Simulation summary

In2Sn2Te5 [C2/m] / r2SCAN+rVV10 / incompressibility: 24 GPa
Ca3MgAg2 [P4/mmm, #123] / DFT-r2SCAN / incompressibility: 34 GPa
LaCoAl4 [Pmma, #51] / DFT-r2SCAN / incompressibility: 90 GPa
Ag3Sn5 [Pmmm, #47] / DFT-PBEsol / incompressibility: 69 GPa
Cs2InCl5 [P4/mmm, #123] / r2SCAN+rVV10 / incompressibility: 15 GPa
FeNi4Cu2 [C2/m, #12] / EAM (force field) / incompressibility: 143 GPa
Hf2Nb3V3S12 [P1] / HSE03 / incompressibility: 53 GPa
LaSc(PO4)2 [P-3m1, #164] / DFT-r2SCAN / incompressibility: 120 GPa
ScFe3C [Pm-3m] / DFT-r2SCAN / incompressibility: 110 GPa
ordered CaGa1.5Al0.5 [Cm, #8] / DFT-r2SCAN / incompressibility: 56 GPa
Mg2CdZnS4 [Pmn21] / r2SCAN+rVV10 / incompressibility: 66 GPa
Hf2TiFe3 [P4/mmm] / DFT-r2SCAN / incompressibility: 152 GPa
Sc7Ir2Te2 [Imm2, #44] / DFT-r2SCAN / incompressibility: 85 GPa
Mo3Al2Si4 [C2, #5] / DFT-r2SCAN / incompressibility: 200 GPa
gallium tantalate [C2/m, #12] / DFT-r2SCAN / incompressibility: 188 GPa
La4Sn3 [I-43d, #220] / r2SCAN+rVV10 / incompressibility: 51 GPa
Ag4FeF8 [C2/m] / r2SCAN+U / incompressibility: 35 GPa
CoNi4 [I4/m, #87] / MEAM (force field) / incompressibility: 194 GPa
ScHf4NbSi4 [Pm, #6] / DFT-r2SCAN / incompressibility: 146 GPa
potassium ditungstate [P21/c, #14] / DFT-r2SCAN / incompressibility: 60 GPa
Pd6AgAl2 [Fmmm, #69] / DFT-r2SCAN / incompressibility: 164 GPa
Hf2CuAs4 [P-4m2] / PET-MAD-S 1.6 (machine-learned potential) / incompressibility: 108 GPa
A15 V3Ir / DFT-r2SCAN / incompressibility: 257 GPa
magnesium dititanate [Cmc21, #36] / DFT-r2SCAN / incompressibility: 176 GPa; vs lab value: MgTi2O5 (karrooite, pseudobrookite type, Cmcm): bulk modulus = 158 GPa (disordered cations, isothermal, K' fixed at 4, high-pressure X-ray diffraction)